First-principles data

Calculations on Y8As3S4 [C2/m] with r²SCAN yield a volume of the conventional unit cell of 714.6 Å³ and a number of formula units Z of 2.
With PBE+D3(BJ), we obtain for ZrSeTe [P63mc] a volume of the conventional unit cell (Z = 2) of 161.6 Å³.
Calculations on Ru3MoTi4 [P4/mmm] with r²SCAN yield a volume of the conventional unit cell (8 atoms) of 118.3 Å³.
With GGA-PBE, we obtain for NbBiSr2O6 [P4/mmm] a volume of the conventional unit cell (10 atoms) of 155.3 Å³.
With GGA-PBEsol, we obtain for PtAu [Pm-3m] a volume of the conventional unit cell (Z = 1) of 32.02 Å³.
With Stillinger-Weber (force field), we obtain for Cd4Hg2Se3Te3 [P3m1] a volume of the conventional unit cell (12 atoms) of 368.7 Å³.
With HSE, we obtain for TaAg2In [P2/m] a volume of the conventional unit cell (Z = 1) of 74.64 Å³.
Calculations on InY3N4 [Cmmm] with GGA-PBEsol yield a volume of the conventional unit cell (16 atoms) of 222.5 Å³.